DFT results

We ran DFT-r2SCAN on Sc3NiCuSi [P21/m] and found that its density is 4.51 g/cc, its energy above the lowest-energy combination of other phases is 49 meV per atom, its E$_{coh}$ per atom is 4.75 eV atom⁻¹ and its N(E$_{F}$) is 0.60 per eV per atom. When Rb2ZrF6 [I4/m] is calculated with PBE0, the theoretical minimum direct energy gap is 9.60 eV, the density is 2.93 g/cc and the energy above the lowest-energy combination of other phases is 22 meV per atom.